Calculated properties

AgLuSi in #189; HSE06+SOC; S (undoped, τ ∝ 1/DOS, 300 K) -22 μV K⁻¹; S (undoped, τ ∝ 1/DOS, 600 K) -27 μV K⁻¹; S (undoped, τ ∝ 1/DOS, 900 K) -22 μV K⁻¹
rhombohedral silver bismuth selenide; r2SCAN+SOC (remark: The undoped crystal's own electrons and holes change the coefficient by 10 μV/K or more up to 10¹⁸ per cm³ at 300 K, up to 10¹⁹ at 600 K and up to 10²⁰ at 900 K, and the second set's often at heavier doping and lower temperature too. Those values hang on the gap, and on giving electrons and holes the same relaxation time. r2SCAN usually makes a gap too narrow. HSE06 gives these bands a gap of 0.38 eV); S (undoped, τ ∝ 1/DOS, 300 K) -315 μV K⁻¹; S (undoped, τ ∝ 1/DOS, 600 K) -155 μV K⁻¹; S (undoped, τ ∝ 1/DOS, 900 K) -86 μV K⁻¹
InBiS in #12; r2SCAN+SOC (remark: The undoped crystal's own electrons and holes change the coefficient by 10 μV/K or more up to 10¹⁹ per cm³ at 600 K and up to 10¹⁹ at 900 K, and the second set's often at heavier doping and lower temperature too. Those values hang on the gap, and on giving electrons and holes the same relaxation time. r2SCAN usually makes a gap too narrow. HSE06 gives these bands a gap of 0.41 eV); S (undoped, τ ∝ 1/DOS, 300 K) -435 μV K⁻¹; S (undoped, τ ∝ 1/DOS, 600 K) -237 μV K⁻¹; S (undoped, τ ∝ 1/DOS, 900 K) -164 μV K⁻¹
GeSb4S7 in #11; HSE06+SOC; S (undoped, τ ∝ 1/DOS, 900 K) -775 μV K⁻¹
AlCo2Ta2Sb in #122; r2SCAN+SOC (remark: The undoped crystal's own electrons and holes change the coefficient by 10 μV/K or more up to 10¹⁹ per cm³ at 900 K, and the second set's often at heavier doping and lower temperature too. Those values hang on the gap, and on giving electrons and holes the same relaxation time. HSE06 gives these bands a gap of 1.31 eV); S (undoped, τ ∝ 1/DOS, 600 K) 77 μV K⁻¹; S (undoped, τ ∝ 1/DOS, 900 K) -159 μV K⁻¹
Ag2PdCl4 in Cmce; r2SCAN+SOC (remark: The undoped crystal's own electrons and holes change the coefficient by 10 μV/K or more up to 10¹⁸ per cm³ at 900 K, and the second set's often at heavier doping and lower temperature too. Those values hang on the gap, and on giving electrons and holes the same relaxation time. r2SCAN usually makes a gap too narrow. HSE06 gives these bands a gap of 2.32 eV); S (undoped, τ ∝ 1/DOS, 600 K) 901 μV K⁻¹; S (undoped, τ ∝ 1/DOS, 900 K) 631 μV K⁻¹
SmAuSn in P63mc; HSE06; S (undoped, τ ∝ 1/DOS, 300 K) 110 μV K⁻¹; S (undoped, τ ∝ 1/DOS, 600 K) 97 μV K⁻¹; S (undoped, τ ∝ 1/DOS, 900 K) 71 μV K⁻¹
SnCuSeF in #129; HSE06+SOC; S (undoped, τ ∝ 1/DOS, 600 K) -851 μV K⁻¹; S (undoped, τ ∝ 1/DOS, 900 K) -535 μV K⁻¹
AlPd2Zr2Sb in #122; r2SCAN+SOC (remark: The undoped crystal's own electrons and holes change the coefficient by 10 μV/K or more up to 10¹⁹ per cm³ at 600 K and up to 10²⁰ at 900 K, and the second set's often at heavier doping and lower temperature too. Those values, of which some even have their sign reversed, hang on the gap, and on giving electrons and holes the same relaxation time. HSE06 gives these bands a gap of 0.79 eV); S (undoped, τ ∝ 1/DOS, 600 K) -549 μV K⁻¹; S (undoped, τ ∝ 1/DOS, 900 K) -389 μV K⁻¹
ordered Hf0.5Zr0.5Se0.5S2.5 in #6; HSE06+SOC; S (undoped, τ ∝ 1/DOS, 900 K) -497 μV K⁻¹
Ga2In6PtO8 in #225; HSE06+SOC; S (undoped, τ ∝ 1/DOS, 900 K) -722 μV K⁻¹
hexagonal Na3Sb in P63/mmc; HSE06+SOC; S (undoped, τ ∝ 1/DOS, 600 K) -708 μV K⁻¹; S (undoped, τ ∝ 1/DOS, 900 K) -463 μV K⁻¹
antimony(III) telluride (Sb2Te3) in #164; HSE06+SOC; S (undoped, τ ∝ 1/DOS, 600 K) 49 μV K⁻¹
Ti2Y2O5Se2 in #139; r2SCAN+SOC (remark: The undoped crystal's own electrons and holes change the coefficient by 10 μV/K or more up to 10¹⁹ per cm³ at 600 K and up to 10²⁰ at 900 K, and the second set's often at heavier doping and lower temperature too. Those values, of which some even have their sign reversed, hang on the gap, and on giving electrons and holes the same relaxation time. r2SCAN usually makes a gap too narrow. HSE06 gives these bands a gap of 1.13 eV); S (undoped, τ ∝ 1/DOS, 300 K) 407 μV K⁻¹; S (undoped, τ ∝ 1/DOS, 600 K) 133 μV K⁻¹
orthorhombic gallium(III) selenide; HSE06+SOC; S (undoped, τ ∝ 1/DOS, 900 K) -880 μV K⁻¹
CdZnSe2 in P-4m2; r2SCAN+SOC; S (undoped, τ ∝ 1/DOS, 900 K) -691 μV K⁻¹
In2TeSe2 in #12; r2SCAN+SOC (remark: The undoped crystal's own electrons and holes change the coefficient by 10 μV/K or more up to 10¹⁸ per cm³ at 600 K and up to 10¹⁹ at 900 K, and the second set's often at heavier doping and lower temperature too. Those values, of which some even have their sign reversed, hang on the gap, and on giving electrons and holes the same relaxation time. r2SCAN usually makes a gap too narrow. HSE06 gives these bands a gap of 0.91 eV); S (undoped, τ ∝ 1/DOS, 600 K) -433 μV K⁻¹; S (undoped, τ ∝ 1/DOS, 900 K) -228 μV K⁻¹
Cu2Ga2TeS3 in C2; r2SCAN+SOC (remark: The undoped crystal's own electrons and holes change the coefficient by 10 μV/K or more up to 10¹⁸ per cm³ at 900 K, and the second set's often at heavier doping and lower temperature too. Those values hang on the gap, and on giving electrons and holes the same relaxation time. r2SCAN usually makes a gap too narrow. HSE06 gives these bands a gap of 1.74 eV); S (undoped, τ ∝ 1/DOS, 600 K) -808 μV K⁻¹; S (undoped, τ ∝ 1/DOS, 900 K) -529 μV K⁻¹
AgYBaTeSe2 in #63; HSE06+SOC; S (undoped, τ ∝ 1/DOS, 900 K) 105 μV K⁻¹
Sn3TeS8 in #166; r2SCAN+SOC (remark: The undoped crystal's own electrons and holes change the coefficient by 10 μV/K or more up to 10¹⁹ per cm³ at 600 K and up to 10¹⁹ at 900 K, and the second set's often at heavier doping and lower temperature too. Those values, of which some even have their sign reversed, hang on the gap, and on giving electrons and holes the same relaxation time. r2SCAN usually makes a gap too narrow. HSE06 gives these bands a gap of 0.96 eV); S (undoped, τ ∝ 1/DOS, 300 K) -887 μV K⁻¹; S (undoped, τ ∝ 1/DOS, 600 K) -457 μV K⁻¹; S (undoped, τ ∝ 1/DOS, 900 K) -310 μV K⁻¹